Simulation summary

According to r2SCAN+rVV10, Sc25Pt4Au21Sn21Sb4 in #160 has a Debye mean of the sound speeds of 2.69 km/s, a highest sound speed in any direction of 4.61 km/s, a lowest sound speed in any direction of 2.10 km/s, an acoustic impedance of a polycrystal of 40.0 MRayl and a least lattice thermal conductivity at 300 K by Cahill's model of 0.62 W/(m K).